r2SCAN gives Ca$_2$RuTaO$_6$ (C2/m) a cell volume per atom of 11.9 Å^3/atom.
a thermal average over PBEsol's bands (fitted to HSE06's) predicts that ZnGa$_2$GeN$_4$ (Pmn2$_1$) (carriers: electrons) has a m*$_{cond}$ (electrons, HSE06 bands) of 0.217 m_0.